At the r²SCAN level, Sr2SnRuO6 (Fm-3m) shows a volume of 13 Å³/atom.

According to r²SCAN+SOC, conduction-band electrons in orthorhombic LiTaO3 (No. 63) has a highest power factor over relaxation time (300 K) of 8.6 ×10¹⁰ W/(m K² s), a highest power factor over relaxation time (600 K) of 25 ×10¹⁰ W/(m K² s) and a highest power factor over relaxation time (900 K) of 46 ×10¹⁰ W/(m K² s).

According to r²SCAN, monoclinic Be2Sn2As3P (No. 5) has an energy of formation of -0.3 eV/atom.

At the r²SCAN level, LiSrBS3 (Pnma) shows a bulk over shear modulus of 1.78, a longitudinal sound speed of 4.92 km/s, a transverse sound speed of 2.79 km/s, a mean sound speed of 3.10 km/s, a Debye temperature of 339 K and a minimum lattice thermal conductivity of 0.79 W/(m K).

At the HSE06 level, cubic Cs2CaVCl6 (No. 225) shows a calculated least direct gap of 4.26 eV.

According to r²SCAN, hexagonal Ba3Sb2P (No. 189) (remark: signs depend on the cell's orientation) has a second-harmonic coefficient (d11) of -17.7 pm/V.

At the r²SCAN level, the (001) surface of SrAuIn (Pnma) (ending in In over Au) shows a tensile surface stress averaged over directions of 1.0 N/m.

According to LDA, rhombohedral CoCrF6 (No. 148) (using the CoWF6 cell parameters) (remark: doubtful: it relaxed to a cell whose proportions differ from the given one's by over 8%) has a net moment of 0.7 μB/atom.